Simulation summary

PBEsol+DMFT run on Ta4NiAl (I422) finished: electronic heat capacity coefficient γ = 17.058 mJ/(mol K²)
PBEsol+DMFT run on ZrCo2 (Fd-3m) finished: electronic heat capacity coefficient γ = 12.729 mJ/(mol K²)
r2SCAN run on Ag2Cr2RhS6 (C2/m) finished: vibrational entropy (50 K) = 46 J/(mol K), vibrational entropy (100 K) = 112 J/(mol K), vibrational entropy (200 K) = 235 J/(mol K), vibrational entropy (298 K) = 328 J/(mol K), vibrational entropy (600 K) = 508 J/(mol K), vibrational entropy (1000 K) = 647 J/(mol K)
r²SCAN, harmonic, at constant volume run on MnCo3Ge2 (P-3m1) finished: harmonic heat capacity at 298 K by r2SCAN = 137.4 J/(mol K)
r2SCAN run on Sc5ZrIn4 (Pmmm) finished: energy above hull = 70 meV/atom, cohesive energy = 3.96 eV/atom, states at Fermi level = 0.69 per eV per atom, unenhanced Sommerfeld coefficient = 16.2 mJ/(mol K²), density = 5.69 g/cm³
r2SCAN run on La3TaO7 (P-1) finished: vibrational entropy (50 K) = 21 J/(mol K), vibrational entropy (100 K) = 72 J/(mol K), vibrational entropy (200 K) = 175 J/(mol K), vibrational entropy (298 K) = 258 J/(mol K), vibrational entropy (600 K) = 430 J/(mol K), vibrational entropy (1000 K) = 565 J/(mol K)
PBEsol+DMFT run on LiCo2P2 (I4/mmm), same cell size and shape as MgCo2P2 finished: electronic heat capacity coefficient γ = 9.415 mJ/(mol K²)
PBEsol+DMFT run on HfNbVN3 (Cm) finished: electronic heat capacity coefficient γ = 10.740 mJ/(mol K²)